Computed values

Formula, Space group, System, Functional, Result
trigonal C1 N1 Sb1 Zr3, P-3m1, -, r2SCAN, distance between the nearest zirconium and carbon atoms 2.28 angstrom; distance between the nearest zirconium and nitrogen atoms 2.29 angstrom; distance between the nearest zirconium and antimony atoms 2.99 angstrom
GaAlP2, P-4m2, "interstitial H, in the growth that favours it most", r2SCAN with HSE06 band edges, ΔEf(q = +1) with the Fermi energy at the VBM 1.06 eV; ΔEf(q = -1) with the Fermi energy at the VBM 3.45 eV